At the r2SCAN level, InNb6Te3Se5 in P-6 shows a plasma frequency of 1.93 eV, an rms electron group velocity at E_F of 3.41 ×10⁵ m/s, a λ × ρ_0 of 48.2 ×10⁻¹⁶ Ω m², a lowest free-carrier plasma energy of 0.60 eV, a maximum plasma frequency of 3.23 eV and a product of resistivity and electron mean free path along the most favourable axis of 17.8 ×10⁻¹⁶ Ω m².

According to r2SCAN, Ca4IrIn in P-1 has an average Bader volume of Ca of 17.8 Å^3, an average Bader volume of Ir of 38.7 Å^3 and an average Bader volume of In of 68.3 Å^3.

According to r²SCAN+rVV10, C15H13ClNO2PSe in P-1 has a m*_DOS (electrons) of 6.9 mₑ, a conduction-band effective DOS at 300 K of 4.6e+20 cm⁻³, a spacing of the two lowest CBs of 0.16 eV, a m_h of 7.0 mₑ, a hole density-of-states effective mass of 5.5 mₑ and a valence band effective density of states N_v at 300 K of 3.3e+20 cm⁻³.

According to r2SCAN, Ni3B in P21/m has an average Bader volume of Ni of 10.2 Å^3 and an average Bader volume of B of 6.7 Å^3.